Calculated properties

Formula & Space group & Functional & Band gap pressure coefficient [meV/GPa] & Calculated dE_g/d ln V [eV] & Calculated direct-gap volume deformation potential aV [eV] & Hydrostatic bulk modulus [GPa] \\
\hline
K5V3O10 & P41212 & r²SCAN & 3.0 & -0.10 & -0.10 & 32.8 \\
LiRhSnO4 & Imma & r²SCAN & 9.0 & -1.06 & -1.06 & 117 \\